Simulation summary

CaLa2Mg6 (space group P6/mmm) | r2SCAN | unscreened plasma energy of free electrons: 3.59 eV | least unscreened plasma energy over polarisations: 3.13 eV | lowest plasmon: 10.82 eV | plasmonic quality −ε1/ε2 at 633 nm: 0.77 | sunlight absorbed by an opaque piece: 31 % | daylight through a 10 nm film: 30 %
La3Rh2Sn7 (space group Cmmm) | r2SCAN | unscreened plasma energy of free electrons: 3.60 eV | least unscreened plasma energy over polarisations: 2.33 eV | lowest plasmon: 12.90 eV | sunlight absorbed by an opaque piece: 43 % | daylight through a 10 nm film: 23 % | width of hyperbolic range: 0.00 eV
La2Ni4Zn5 (space group Fmmm) | r2SCAN | unscreened plasma energy of free electrons: 3.07 eV | least unscreened plasma energy over polarisations: 2.92 eV | lowest plasmon: 12.16 eV | plasmonic quality −ε1/ε2 at 633 nm: 0.20 | sunlight absorbed by an opaque piece: 40 % | daylight through a 10 nm film: 28 %
Mg4Pd5Sn4 (space group R3m) | r2SCAN | unscreened plasma energy of free electrons: 5.93 eV | least unscreened plasma energy over polarisations: 5.18 eV | lowest plasmon: 2.62 eV | width of clear window above plasmon: 0.00 eV | plasmonic quality −ε1/ε2 at 633 nm: 2.8 | sunlight absorbed by an opaque piece: 25 %
TiVAs (space group Pnma) | r2SCAN | unscreened plasma energy of free electrons: 2.66 eV | least unscreened plasma energy over polarisations: 2.40 eV | lowest plasmon: 20.55 eV | sunlight absorbed by an opaque piece: 42 % | daylight through a 10 nm film: 22 % | width of hyperbolic range: 0.00 eV
MgZrZn6 (space group Amm2) | r2SCAN | unscreened plasma energy of free electrons: 4.67 eV | least unscreened plasma energy over polarisations: 4.38 eV | lowest plasmon: 13.77 eV | plasmonic quality −ε1/ε2 at 633 nm: 0.10 | sunlight absorbed by an opaque piece: 38 % | daylight through a 10 nm film: 17 %
Mg5ZnSn (space group P4/mmm) | r2SCAN | unscreened plasma energy of free electrons: 5.02 eV | least unscreened plasma energy over polarisations: 4.50 eV | lowest plasmon: 11.82 eV | plasmonic quality −ε1/ε2 at 633 nm: 0.31 | sunlight absorbed by an opaque piece: 31 % | daylight through a 10 nm film: 10 %
ordered Sr0.2Ca0.8Pd (space group P4/mmm) | r2SCAN | unscreened plasma energy of free electrons: 4.02 eV | least unscreened plasma energy over polarisations: 3.94 eV | lowest plasmon: 9.71 eV | plasmonic quality −ε1/ε2 at 633 nm: 1.3 | sunlight absorbed by an opaque piece: 33 % | daylight through a 10 nm film: 47 %
La2Ru3Ge5 (space group Ibam) | r2SCAN | unscreened plasma energy of free electrons: 1.58 eV | least unscreened plasma energy over polarisations: 1.07 eV | lowest plasmon: 16.07 eV | sunlight absorbed by an opaque piece: 50 % | daylight through a 10 nm film: 27 % | width of hyperbolic range: 0.00 eV
LaMnNiSi2 (space group I-4m2) | r2SCAN | unscreened plasma energy of free electrons: 3.78 eV | least unscreened plasma energy over polarisations: 3.41 eV | lowest plasmon: 15.02 eV | sunlight absorbed by an opaque piece: 50 % | daylight through a 10 nm film: 26 % | width of hyperbolic range: 0.00 eV
Ba2AgS2I2 (space group I4/mmm) | r2SCAN+rVV10 | unscreened plasma energy of free electrons: 2.46 eV | least unscreened plasma energy over polarisations: 0.11 eV | lowest plasmon: 11.13 eV | interband onset: 0.97 eV | sunlight absorbed by an opaque piece: 78 % | daylight through a 10 nm film: 86 %
HfPSe (space group P4/nmm) | r2SCAN+rVV10 | unscreened plasma energy of free electrons: 4.80 eV | least unscreened plasma energy over polarisations: 1.45 eV | lowest plasmon: 20.12 eV | sunlight absorbed by an opaque piece: 55 % | daylight through a 10 nm film: 52 % | width of hyperbolic range: 0.70 eV
ScMnCu4Ga2 (space group P4/mmm) | r2SCAN | unscreened plasma energy of free electrons: 4.87 eV | least unscreened plasma energy over polarisations: 4.47 eV | lowest plasmon: 14.40 eV | plasmonic quality −ε1/ε2 at 633 nm: 0.31 | sunlight absorbed by an opaque piece: 44 % | daylight through a 10 nm film: 32 %
Ca12Bi4N3Se (space group Im-3m) | r2SCAN+rVV10 | unscreened plasma energy of free electrons: 2.15 eV | lowest plasmon: 0.83 eV | width of clear window above plasmon: 0.00 eV | sunlight absorbed by an opaque piece: 71 % | daylight through a 10 nm film: 52 % | mean interband ε2 from 800 to 2500 nm: 2.3
La4IrPtSe2 (space group P2/m) | r2SCAN+rVV10 | unscreened plasma energy of free electrons: 3.08 eV | least unscreened plasma energy over polarisations: 2.60 eV | lowest plasmon: 11.18 eV | sunlight absorbed by an opaque piece: 62 % | daylight through a 10 nm film: 61 % | width of hyperbolic range: 0.00 eV
MnSbS2 (space group R-3m) | r2SCAN | unscreened plasma energy of free electrons: 5.16 eV | least unscreened plasma energy over polarisations: 3.88 eV | lowest plasmon: 19.39 eV | plasmonic quality −ε1/ε2 at 633 nm: 0.20 | sunlight absorbed by an opaque piece: 41 % | daylight through a 10 nm film: 39 %